Computed values

Calculations on Zr5VC6 (C2/m, #12) (-2.25% biaxial (001) strain at constant perpendicular cell length) with r²SCAN yield an average DOS within approximately ±0.4 eV of the Fermi level of 0.249 states/eV per atom, an energy relative to the unstrained structure of 24.37 meV/atom and a mean in-plane stress (negative in compression) of -14.57 GPa.